Formula; Space group; Case; Theory; Remark; Result
Cs2LiSrCl5; Cmc21; -; r2SCAN+rVV10; -; "nearest-neighbour Li–Cl distance 2.27 angstrom; nearest-neighbour Sr–Cl distance 2.81 angstrom; nearest-neighbour Cs–Cl distance 3.33 angstrom"
RhPdCu6; P4/mmm, #123; neutral antisite Rh on the Pd sublattice, 32-atom simulation cell, with respect to the elemental phases; r2SCAN+SOC; doubtful: it includes the strain energy of another functional's geometry; formation energy 0.58 eV
CdMn2I6; C2/m, #12; -; r2SCAN+U+rVV10; -; "electron mass 3° off the c-axis 1.2 m₀; electron m* (∥ b) 1.6 m₀; effective mass of conduction electrons along a direction inclined 3° to the reciprocal lattice vector a* 6.3 m₀"
Y4NiIr2; R-3m; -; DFT-r2SCAN; -; "Y 4d electron count per atom (filled states) 2.1; yttrium 4d band centre (filled states only, Fermi level at zero) -2.36 eV; Ni 3d electron count per atom (filled states) 8.9; nickel 3d band centre (filled states only, Fermi level at zero) -1.69 eV; Ir 5d electron count per atom (filled states) 8.1; iridium 5d band centre (filled states only, Fermi level at zero) -2.72 eV"
MgSc2S4 (110) (Fd-3m) with an AlP (110) (F-43m) overlayer; -; -; r2SCAN+rVV10; -; "work of separation 0.81 J/m^2; shortest interfacial contact distance 2.30 angstrom; interface dipole 0.63 eV"
Sn2TeSe6; C2/m, #12; H at an interstitial site, at the defect's most favorable μ limit; r2SCAN+rVV10 with HSE06 band edges; -; formation energy with the Fermi level at midgap 1.15 eV
a-Al0.7P0.3O1.8/GaN interface; -; -; dielectric-dependent PBE0; a learned potential made the glass; theoretical energy gap of the insulator 8.593 eV
ZrMoMn; Imma, #74; -; DFT-r2SCAN; -; net spin moment 0.00 μB per atom